BaNa₄O₃ (C2/m) / r²SCAN / volume of the conventional unit cell (32 atoms): 509.8 Å³
GaSn₃Zr₅ (P6₃/mcm) / r²SCAN / volume of the conventional unit cell: 386.0 Å³ / number of formula units Z: 2